DFT results

r2SCAN gives Be<sub>2</sub>MgP<sub>2</sub> (#164) a quadrupole coupling size (Be) of 0.100 MHz, a highest NQR line (Be) of 0.050 MHz, a field gradient Vzz (P) of 0.61 ×10²¹ V/m² and a field gradient's asymmetry (P) of 0.00.